Al3CoTa2 (P63/mmc, #194); mBEEF; unit cell volume 170.6 Å³; number of formula units Z 2
Al2PtRh (Fm-3m, #225); SevenNet-0 (machine-learned potential); unit cell volume (16 atoms) 225.1 Å³
WSSe (P-6m2); rev-vdW-DF2; unit cell volume (6 atoms) 116.3 Å³
ordered K0.5Na0.5MgBi (P4mm, #99); r2SCAN meta-GGA; volume of the conventional unit cell 189.2 Å³; number of atoms in the cell 6
ScSb3Se4TeS (Pm, #6); r²SCAN+D3(BJ); conventional cell volume (10 atoms) 273.3 Å³
Al3Co2Mo (P4/mmm, #123); DFT (PBEsol); cell volume V 74.58 Å³; number of atoms in the cell 6
HfN (Immm); DFT (PBEsol); volume of the unit cell (4 atoms) 45.26 Å³; volume per atom 11.31 Å³
In2TlF7 (Immm, #71); r²SCAN+rVV10; unit-cell volume (40 atoms) 599.6 Å³
Cu4PdGd (F-43m, #216); r2SCAN meta-GGA; unit-cell volume (Z = 4) 348.7 Å³
FePd (R-3m, #166); DFT (PBEsol); volume of the unit cell (hexagonal axes) 79.47 Å³; number of atoms in the cell 6; volume per atom 13.24 Å³
BeMn15Ca7BaP16 (P3m1, #156); r2SCAN meta-GGA; cell volume V 787.6 Å³; number of atoms in the cell 40; volume per atom 19.69 Å³
GaNb2C MAX phase (P63/mmc, #194); DFT (PBEsol); unit cell volume (Z = 2) 113.3 Å³; volume per atom 14.16 Å³
Al3Pt2 (P63/mmc, #194); DFT (PBEsol); volume of the unit cell 169.5 Å³; number of formula units Z 2; volume per atom 16.95 Å³
Al4Rh5Zr (P4/mmm, #123); DFT (PBEsol); volume of the unit cell (10 atoms) 139.1 Å³
ordered MnIn0.5Al0.5 (P4/mmm, #123); SCAN+rVV10 (remark: doubtful); unit cell volume (4 atoms) 62.91 Å³
Al5Co4Ta (P4/mmm, #123); DFT (PBEsol); volume of the unit cell (Z = 1) 122.4 Å³; volume per atom 12.24 Å³
fcc Al; DFT (PBE); cell volume V (4 atoms) 65.87 Å³
V3HfO9 (Cc, #9); r²SCAN+U; unit cell volume 874.1 Å³; number of atoms in the cell 52
Sc2S3 (Fddd, #70); HSE06 hybrid DFT; unit-cell volume 1706 Å³; number of atoms in the cell 80; volume per atom 21.33 Å³
Th2SiGeSe2 (Immm, #71); DFT (PBEsol); conventional cell volume 276.7 Å³; number of formula units Z 2; volume per atom 23.06 Å³
PdRh2Mg3YGd2 (Amm2, #38); r2SCAN meta-GGA; cell volume (18 atoms) 379.3 Å³
SnPtLi3 (R3m, #160); r2SCAN meta-GGA; volume of the conventional unit cell (hexagonal axes) 242.9 Å³; number of formula units Z 3; volume per atom 16.19 Å³
Sr4BaO5 (P-3m1, #164); r2SCAN meta-GGA; unit-cell volume 356.0 Å³; number of formula units Z 2
Ti2C (I41/amd, #141); CHGNet 0.3.0 (machine-learned potential); unit-cell volume (12 atoms) 159.3 Å³
GaScN2 (P4/mmm, #123); rSCAN; unit cell volume 42.17 Å³; number of formula units Z 1; volume per atom 10.54 Å³
alpha-NiS (P63/mmc); DFT (PBE); cell volume 53.52 Å³; number of atoms in the cell 4
TiGd3Sb5 (P63/mcm, #193); PBE+U; conventional cell volume 467.3 Å³; number of atoms in the cell 18
Al2In2PAs3 (Pmm2, #25); MACE-MPA-0 (machine-learned potential); unit-cell volume 204.2 Å³; number of formula units Z 1
KSi2N3 (Cmc21, #36); r2SCAN meta-GGA; unit-cell volume (Z = 4) 268.6 Å³; volume per atom 11.19 Å³
ordered Ga0.25Al0.75As (R3m, #160); MACE-MPA-0 (machine-learned potential); unit-cell volume (hexagonal axes, 24 atoms) 562.8 Å³
Ni9ZrHf2 (P4/mmm, #123); r2SCAN meta-GGA; cell volume 152.2 Å³; number of atoms in the cell 12; volume per atom 12.68 Å³
Al3In3P5As (Cm, #8); DFT (PBEsol); unit-cell volume (Z = 2) 555.9 Å³